Simulation summary

Compound & Symmetry & System & Functional & Remark & Initial state part of the shift [eV] \\
\hline
MgInMoO4 & Imma & Mo 3d core level, reference: molybdenum, in space group 229 & DFT (r2SCAN) & - & -0.43 \\
orthorhombic TiLaO$_3$ & - & titanium 2p core state, reference: titanium, in space group 194 & DFT (r2SCAN) & - & 1.12 \\
PdSeO$_3$ & P2$_1$/m & palladium 3d core state, reference: palladium, in space group 225 & DFT (r2SCAN) & - & 0.08 \\
Nb$_2$CuO$_6$ & Pbcn & copper 2p core state, reference: copper, in space group 225 & DFT (r2SCAN) & Divalent Cu's line probably comes out about 2 eV too low, so even the shift's sign may be wrong & -0.80 \\